Computed values

Formula & Space group & Case & Theory & Remark & Result & observed \\
\hline
trigonal AlSc$_{4}$YN$_{6}$ & P3m1 & - & MACE-MPA-0 (machine-learned potential) & - & Hill-averaged shear modulus G$_{H}$ 138.3 GPa; Young's modulus (Voigt–Reuss–Hill average) 333.8 GPa; elastic constant C$_{11}$ 380.2 GPa; elastic constant C$_{12}$ 105.6 GPa; elastic constant C$_{13}$ 79.03 GPa; elastic constant C$_{33}$ 416.5 GPa & - \\
Ca2AlSi & Amm2 & on the lattice of Ca2GaSi & hybrid DFT (HSE06) & - & computed electronic band gap 0.00 eV & - \\
monoclinic Sr$_{2}$Ra$_{4}$Se$_{3}$S$_{3}$ & C2 & - & DFT (PBEsol) & - & S-wave velocity of the polycrystalline material 2.018 km/s; elastic Debye temperature θ$_{D}$ 206.7 K & - \\
rhombohedral AlNi$_{2}$Fe$_{2}$ & R$\bar{3}$m & - & DFT (PBEsol) & - & S-wave velocity of the polycrystalline material 2.808 km/s; elastic Debye temperature θ$_{D}$ 419.9 K & - \\
triclinic ZrHf$_{7}$O$_{16}$ & P$\bar{1}$ & F-on-O substitution (F$_{\mathrm{O}}$), 2i site at (0.24, 0.95, 0.36) & r2SCAN with HSE06 band edges & further charges may be stable & ZPL position for hole capture by a center of charge 0 4.83 eV; Franck–Condon relaxation energy on hole trapping by the 0 charge state 0.83 eV; average phonon energy for hole capture in charge state 0 72 meV; lower limit on the Huang–Rhys factor for hole capture by a center of charge 0 11.6; crossing-point barrier for nonradiative multiphonon hole capture by the center in charge state 0 4.82 eV; free-to-bound emission peak (radiative hole capture, initial q = 0) 4.00 eV & - \\
cubic InZnY$_{2}$ & Fm$\bar{3}$m & - & DFT (r2SCAN) & - & orbital-resolved DOS at E$_{F}$ for Y 4d (eV⁻¹ per Y atom) 1.14; orbital-resolved DOS at E$_{F}$ for Zn 3d (eV⁻¹ per Zn atom) 0.013; orbital-resolved DOS at E$_{F}$ for In 5s (eV⁻¹ per In atom) 0.029; orbital-resolved DOS at E$_{F}$ for In 5p (eV⁻¹ per In atom) 0.080 & - \\
orthorhombic CoZnMg$_{14}$O$_{16}$ & Pmmm & - & r2SCAN+U and HSE06 & - & ε$_{inf}$ 3.17; ionic contribution to the dielectric constant 7.32; refr. index 1.78; n$_{max}$ − n$_{min}$ 0.013; sub-bandgap reflectance 0.079; electronic part of the polarisability (α$_{el}$) 30.0 Å³ per formula unit & - \\
tetragonal As$_{2}$O$_{5}$ & - & Cr-on-As substitution (Cr$_{\mathrm{As}}$), Wyckoff position 4a (0.72, 0.72, 0) & r2SCAN with HSE06 band edges & - & number of unpaired spins in charge state +1 0.00; number of unpaired spins in charge state 0 1; number of unpaired spins in charge state -1 2 & - \\
wurtzite ZnSe & P6$_{3}$mc & - & DFT (r2SCAN) & - & axial thermal expansivity (1/a)(da/dT) at 300 K 8.3 ppm/°C; b-axis CTE at 300 K 8.3 ppm/°C; α$_{c}$(300 K) 7.5 ppm/°C & ZnSe (F-43m): linear thermal expansion coefficient 7.1 10⁻⁶/K (273 K), linear thermal expansion coefficient 7.2 10⁻⁶/K (300 K) \\
tetragonal CuSrGe$_{3}$ & I4mm & - & DFT (r2SCAN) & - & B$_{0}$ 72 GPa & - \\
rhombohedral SnInRhSr & R3m & - & DFT (r2SCAN) & - & ε$_{1}$ at 633 nm -4.1; imaginary part of the dielectric function at 633 nm 12 & - \\
triclinic W$_{4}$MgO$_{12}$ & P1 & - & r2SCAN+U & - & C$_{45}$ 3.4 GPa; C$_{46}$ 6.2 GPa; C$_{56}$ -11.1 GPa & - \\